CoAs2O6 in P-31m, (10-12) surface, ending in O over As
functional: r2SCAN+U
atom-projected moment m of the Co atoms closest to the surface: 2.57 μB

TaFeCoGa in F-43m, (110)-oriented surface, outermost layer TaFeCoGa, subsurface TaFeCoGa
functional: r2SCAN meta-GGA
atom-projected moment m of the Co atoms closest to the surface: 1.48 μB
atom-projected moment m of the Fe atoms closest to the surface: 2.39 μB

MnZr2Se4 in C2/m, (201)-oriented surface, outermost layer Se, subsurface Zr
functional: r2SCAN meta-GGA
atom-projected moment m of the Mn atoms closest to the surface: 4.20 μB

GdNi3 in R-3m, (10-11)-oriented surface, outermost layer a half layer of Gd, subsurface Ni
functional: r2SCAN meta-GGA
atom-projected moment m of the Gd atoms closest to the surface: 7.08 μB
atom-projected moment m of the Ni atoms closest to the surface: 0.40 μB

V2CrGe in P42/mmc, (001)-oriented surface, outermost layer a half layer of Cr, subsurface V2Ge
functional: r2SCAN meta-GGA
atom-projected moment m of the Cr atoms closest to the surface: 3.30 μB

GaCr(BO3)2 in R-3, (01-12)-oriented surface, outermost layer a half layer of O, subsurface a half layer of B2O2, a half layer of O and GaCr
functional: r2SCAN+U
atom-projected moment m of the Cr atoms closest to the surface: 2.38 μB

UNi2B2C in I4/mmm, (112) surface, ending in B over UNi2C
functional: r2SCAN meta-GGA
atom-projected moment m of the U atoms closest to the surface: 1.99 μB

Ba4TiRu3O12 in R-3m, (01-12)-oriented surface, outermost layer BaO, subsurface BaO2
functional: r2SCAN meta-GGA
atom-projected moment m of the Ru atoms closest to the surface: 0.75 μB